DFT results

| Formula | Symmetry | System | Theory | Remark | Result |
|---|---|---|---|---|---|
| calcium niobium oxide Ca₄Nb₂O₉ | P2₁/c, #14 | Nb vacancy, site 4e at 0.33 0.51 0.16 | r2SCAN with HSE06 band edges | - | unpaired electrons (charge -5) 0.00 |
| Lu₂Ge₂O₇ | P1̄, #2 | Co incorporated on the Lu sublattice, site 2i at 0.23 0.45 0.24 | r2SCAN with HSE06 band edges | further charges may be stable | unpaired electrons (charge +1) 3; unpaired electrons (charge 0) 4; unpaired electrons (charge -1) 3; unpaired electrons (charge -2) 2 |
| CdBeS2 | I-42d | S on Cd's site | r2SCAN with HSE06 band edges | - | unpaired electrons (charge +3) 1; unpaired electrons (charge +2) 0.00; unpaired electrons (charge +1) 1; unpaired electrons (charge 0) 0.00; unpaired electrons (charge -1) 1; unpaired electrons (charge -2) 0.00 |
| ordered Sr₀.₅Ca₀.₅F₂ | R3̄m, #166 | S incorporated on the F sublattice, site 6c at 0 0 0.13 | r2SCAN with HSE06 band edges | further charges may be stable | unpaired electrons (charge +3) 0.00; unpaired electrons (charge +2) 1; unpaired electrons (charge +1) 0.00; unpaired electrons (charge 0) 1; unpaired electrons (charge -1) 0.00 |
| ordered Hf₀.₂₅Ti₀.₇₅O₂ | P1̄, #2 | H interstitial | r2SCAN with HSE06 band edges | - | unpaired electrons (charge +1) 0.00; unpaired electrons (charge 0) 1; unpaired electrons (charge -1) 0.00 |
| HP2-SiS2 | P21/c | interstitial Si | r2SCAN with HSE06 band edges | - | unpaired electrons (charge +4) 0.00; unpaired electrons (charge +2) 0.00; unpaired electrons (charge 0) 0.00; unpaired electrons (charge -1) 1; unpaired electrons (charge -2) 0.00 |
| hafnium oxide HfO₂ | Pca2₁, #29 | B incorporated on the O sublattice, site 4a at 0.13 0.43 0.36 | r2SCAN with HSE06 band edges | further charges may be stable | unpaired electrons (charge +3) 0.00; unpaired electrons (charge +2) 1; unpaired electrons (charge +1) 0.00; unpaired electrons (charge 0) 1; unpaired electrons (charge -1) 0.00; unpaired electrons (charge -3) 0.00 |
| Ca3VN3 | Cmcm | O on N's site, site 8g at 0.19 0.62 0.25 | r2SCAN with HSE06 band edges | further charges may be stable | unpaired electrons (charge +1) 0.00; unpaired electrons (charge 0) 1 |
| Sr₃Co(CN)₃ | P6₃/m, #176 | Si incorporated on the N sublattice | r2SCAN with HSE06 band edges | further charges may be stable | unpaired electrons (charge 0) 1; unpaired electrons (charge -1) 0.00 |
| ordered SrSe₀.₂₅S₀.₇₅ | C2/m, #12 | Se on the S site, site 2d at 0 0.5 0.5 | r2SCAN+rVV10 with HSE06 band edges | - | unpaired electrons (charge +1) 1; unpaired electrons (charge 0) 0.00 |
| moissanite-6H (SiC) | - | Al incorporated on the C sublattice, site 2b at 1/3 2/3 0.04 | r2SCAN with HSE06 band edges | - | unpaired electrons (charge +1) 0.00 |
| pyrite-type PtP₂ | - | O incorporated on the P sublattice | r2SCAN with HSE06 band edges | further charges may be stable | unpaired electrons (charge +1) 0.00; unpaired electrons (charge 0) 1; unpaired electrons (charge -1) 0.00 |
| Cd5OS4 | I-4m2 | N on S's site, site 4f at 0 0.5 0.66 | r2SCAN with HSE06 band edges | - | unpaired electrons (charge 0) 1; unpaired electrons (charge -1) 0.00 |
| ruthenium aluminum silicide Ru₃Al₂Si₃ | P1̄, #2 | interstitial Ru | r2SCAN with HSE06 band edges | - | unpaired electrons (charge +1) 1; unpaired electrons (charge -1) 1 |
| rhombohedral B₄C | - | P incorporated on the C sublattice, site 3a at 0 0 0 | r2SCAN with HSE06 band edges | - | unpaired electrons (charge +1) 0.00; unpaired electrons (charge 0) 1 |
| LaAgOTe | P4/nmm | Te vacancy | r2SCAN with HSE06 band edges | - | unpaired electrons (charge +2) 0.00; unpaired electrons (charge 0) 0.00; unpaired electrons (charge -1) 1; unpaired electrons (charge -2) 0.00 |
| ordered Hg₀.₂₅Cd₀.₇₅Se | Pmn2₁, #31 | Co incorporated on the Cd sublattice, site 2a at 0 0.83 0.5 | r2SCAN+rVV10 with HSE06 band edges | - | unpaired electrons (charge 0) 3 |
| barium strontium oxide Ba₅SrO₆ | C2/m, #12 | Ni incorporated on the Sr sublattice | r2SCAN with HSE06 band edges | - | unpaired electrons (charge +2) 2; unpaired electrons (charge +1) 3; unpaired electrons (charge 0) 2; unpaired electrons (charge -1) 1; unpaired electrons (charge -2) 0.00 |
| K₃BAs₂ | C2/c, #15 | C incorporated on the As sublattice | r2SCAN+rVV10 with HSE06 band edges | further charges may be stable | unpaired electrons (charge 0) 1; unpaired electrons (charge -1) 0.00 |
| WO(P2O7) | C2/m | N on O's site, site 4i at 0.37 0 0.19 | r2SCAN+rVV10 with HSE06 band edges | - | unpaired electrons (charge +1) 2; unpaired electrons (charge 0) 1; unpaired electrons (charge -1) 0.00 |
| Sm₂Ti₂O₅S₂ | I4/mmm, #139 | F incorporated on the O sublattice, site 8g at 0 0.5 0.1 | r2SCAN with HSE06 band edges | further charges may be stable | unpaired electrons (charge +1) 0.00; unpaired electrons (charge 0) 1 |
| KHfS₂F | P2₁/m, #11 | Hf on the K site | r2SCAN with HSE06 band edges | - | unpaired electrons (charge +3) 0.00; unpaired electrons (charge +2) 1; unpaired electrons (charge +1) 0.00 |
| zinc vanadium oxide Zn₄V₂O₉ | P2₁, #4 | Mn incorporated on the Zn sublattice, site 2a at 0.28 0.7 0.39 | r2SCAN with HSE06 band edges | - | unpaired electrons (charge +4) 1; unpaired electrons (charge +3) 2; unpaired electrons (charge +2) 3; unpaired electrons (charge +1) 4; unpaired electrons (charge 0) 5 |
| CaTiSiO₅ | C2/c, #15 | Si on the Ti site | r2SCAN with HSE06 band edges | - | unpaired electrons (charge +3) 1; unpaired electrons (charge +2) 0.00; unpaired electrons (charge +1) 1; unpaired electrons (charge 0) 0.00 |